Computed values

Crystal  Symmetry  Method  Result
CuAu-ordered InGaSb2  -  DFT (LDA)  conventional cell volume 122.9 Å³; number of formula units Z 1
CdF2·2H2O  #20  r²SCAN+D4  conventional cell volume (Z = 4) 327.6 Å³
Sr6AsP2At3  #12  hybrid DFT (HSE06)  conventional cell volume 875.2 Å³; number of formula units Z 2
CsRb2Ag3BiSb  #160  PET-OMat-S (machine-learned potential)  conventional cell volume (hexagonal axes) 889.5 Å³; number of atoms in the cell 24
AgGaSnO2  #1  r²SCAN+rVV10  conventional cell volume (Z = 15) 1076 Å³; volume per atom 14.34 Å³
YRhGaSb3  #63  r²SCAN+rVV10  conventional cell volume (Z = 4) 530.4 Å³; volume per atom 22.10 Å³
YbNiAl  P-62m  SevenNet-0 (machine-learned potential)  conventional cell volume (9 atoms) 161.4 Å³; volume per atom 17.93 Å³
CsMnSe2  #119  DFT-PBEsol  conventional cell volume 230.0 Å³; number of formula units Z 2; volume per atom 28.75 Å³
ScCu2Ga3  #71  DFT (r2SCAN)  conventional cell volume 374.4 Å³; number of formula units Z 4
In2Ga2S5Se  C2  PET-OMat-S (machine-learned potential)  conventional cell volume 429.1 Å³; number of formula units Z 2
Ba2UCu2S5  #12  PET-OMat-S+D3(BJ) (machine-learned potential)  conventional cell volume 450.0 Å³; number of atoms in the cell 20
In3P2As  #119  PET-OMAD-S (machine-learned potential)  conventional cell volume 315.9 Å³; number of formula units Z 2; volume per atom 26.32 Å³
AsTe  F-43m  DFT-PBE  conventional cell volume 292.1 Å³; number of atoms in the cell 8
InAl3P4  #25  PET-MAD-S 1.6+D3(BJ) (machine-learned potential)  conventional cell volume 171.2 Å³; number of formula units Z 1; volume per atom 21.40 Å³
Heusler LiNi2Sn  -  DFT (r2SCAN)  conventional cell volume 209.8 Å³; number of formula units Z 4
Fe5Co4Ni  #123  DFT-PBEsol  conventional cell volume (Z = 1) 109.8 Å³; volume per atom 10.98 Å³
TbNi4P2  #136  DFT (r2SCAN)  conventional cell volume 178.6 Å³; number of formula units Z 2; volume per atom 12.76 Å³
C14 Nb2Co3Si  -  DFT-PBEsol  conventional cell volume 149.0 Å³; number of formula units Z 2; volume per atom 12.42 Å³
LuScCu2O2Se2  #99  hybrid DFT (HSE06)  conventional cell volume 123.6 Å³; number of formula units Z 1; volume per atom 15.45 Å³
ZrPdSi  #186  PET-OMat-S (machine-learned potential)  conventional cell volume 102.9 Å³; number of atoms in the cell 6
Pb7O4(BO3)Br3  #15  HSEsol  conventional cell volume 3012 Å³; number of atoms in the cell 144
C7H6ClN5  #14  r²SCAN+rVV10  conventional cell volume 810.9 Å³; number of atoms in the cell 76
Sr2Al2Br  #166  r²SCAN+rVV10  conventional cell volume (hexagonal axes, Z = 3) 447.9 Å³
RbK3Zn4Cl12  #155  r²SCAN+rVV10  conventional cell volume (hexagonal axes, 60 atoms) 2071 Å³; volume per atom 34.51 Å³